First-principles data

[PBEsol] LaNbS₄ (C2/c): formation energy = -1.41 eV per atom
[r²SCAN+U] RbAgCrF₆ (F4̄3m): theoretical min. direct gap = 0.31 eV